Ba6N3Br2Cl (No. 164) by r²SCAN+rVV10 -> cohesive energy Ec 4.22 eV/atom, mass density 5.19 g/cm^3
ordered Ba1.5Sr1.5Mg (No. 71) by DFT (r2SCAN) -> cohesive energy Ec 1.88 eV/atom, mass density 2.97 g/cm^3